Calculated properties

cubic VCrRuSi (F-43m)
functional: r²SCAN
electrons per atom (filled shells, Si 3p): 2.9
band centre from the Fermi level (filled shells, Si 3p): -4.71 eV

rhombohedral Zn$_3$Al$_2$SeS$_5$ (R3)
functional: r²SCAN
rms displacement at 298 K (S, c): 0.093 Å
rms displacement at 298 K (S, perpendicular to c): 0.100 Å

hexagonal La$_6$CoSn$_2$ (P-62m), +1.5% biaxial strain parallel to (0001)
functional: LDA
calculated band gap: 0.0 eV

hexagonal CaInGa (P-6m2)
functional: r²SCAN
resistivity times mean free path along worst axis: 176 ×10⁻¹⁶ Ω m²